DFT results

formula; symmetry; theory; result
Hg5MgSSe5; Cm; GGA-PBEsol; "cell volume 618.7 Å³; number of atoms in the cell 24; volume per atom 25.78 Å³"
RbSe2; I4/mmm; PBE+D3; cell volume (6 atoms) 219.2 Å³
RhW3; Pm-3n; HSE; "unit cell volume 122.3 Å³; number of formula units Z 2"
Ti3TaAl2; P-3m1; r²SCAN; "volume of the conventional unit cell 98.88 Å³; number of atoms in the cell 6"
HfSn3S8; Pmmm; GGA-PBEsol; "conventional cell volume 267.6 Å³; number of formula units Z 1"
AlAu3ReSi; P4/nmm; r²SCAN; unit-cell volume (Z = 2) 186.0 Å³
CuNpOP; P4/nmm; r²SCAN; volume of the conventional unit cell (Z = 2) 118.6 Å³
Cu6F11MgO; P1; r²SCAN; "cell volume 223.6 Å³; number of atoms in the cell 19"
In8O28RuSi7; Cm; B3LYP; "volume of the unit cell (88 atoms) 1097 Å³; volume per atom 12.47 Å³"
InN2Ti6Tl; P4/mmm; PET-OMAD-S (machine-learned potential); "unit cell volume 143.3 Å³; number of formula units Z 1"
Ge3Si; P-4m2; GFN1-xTB (tight binding); "volume of the conventional unit cell 94.88 Å³; number of formula units Z 1"
Ga4SbAs3; P-43m; PET-OMat-S (machine-learned potential); "cell volume V (8 atoms) 202.8 Å³; volume per atom 25.35 Å³"
HLi; Fm-3m; PET-OMATPES (a learned potential that was trained on r²SCAN), at its own relaxed structure and not DFT's; volume of the conventional unit cell (Z = 4) 62.48 Å³
HgTiO3; R-3c; HSE; "unit cell volume (hexagonal axes) 339.0 Å³; number of formula units Z 6; volume per atom 11.30 Å³"
Sr2NCl; Fd-3m; r²SCAN; "cell volume V 1465 Å³; number of formula units Z 16; volume per atom 22.90 Å³"
Ta5C3P2; R-3m; r²SCAN; "cell volume V (hexagonal axes, Z = 3) 387.0 Å³; volume per atom 12.90 Å³"